Crystal & Space group & Theory & Result \\
\hline
orthorhombic NiAg$_8$In$_5$ & #38 & GGA-PBEsol & unit cell volume 504.2 Å³; number of atoms in the cell 28 \\
fcc Co & - & r²SCAN & unit cell volume (4 atoms) 43.69 Å³ \\
orthorhombic V$_9$TiRe$_2$ & #65 & HSE & unit cell volume 322.8 Å³; number of atoms in the cell 24; volume per atom 13.45 Å³ \\
cubic Ca$_3$Sb & #221 & r²SCAN & unit cell volume (Z = 1) 124.6 Å³; volume per atom 31.15 Å³ \\
CuAu-type NaBi & - & r²SCAN+rVV10 & unit cell volume (Z = 1) 55.46 Å³ \\
tetragonal PtPd$_2$Al & #140 & HSE & unit cell volume 232.3 Å³; number of formula units Z 4; volume per atom 14.52 Å³ \\
Mo3As & Pm-3n & MACE-MPA-0 (machine-learned potential) & unit cell volume (8 atoms) 122.5 Å³; volume per atom 15.32 Å³ \\
GaScAl2O6 & I-42m & RPBE & unit cell volume (Z = 2) 197.7 Å³ \\
Sc2Ir3PdSi4 & P-4m2 & vdW-DF3-opt2 & unit cell volume 159.5 Å³; number of formula units Z 1; volume per atom 15.95 Å³ \\
half-Heusler YPtBi & - & LDA & unit cell volume 289.2 Å³; number of atoms in the cell 12; volume per atom 24.10 Å³ \\
C15 NbCr$_2$ & #227 & MACE-MPA-0 (machine-learned potential) & unit cell volume (Z = 8) 337.9 Å³ \\
trigonal Rb$_2$LiAu$_3$ & #164 & PET-MAD-S 1.6 (machine-learned potential) & unit cell volume 192.8 Å³; number of atoms in the cell 6; volume per atom 32.14 Å³ \\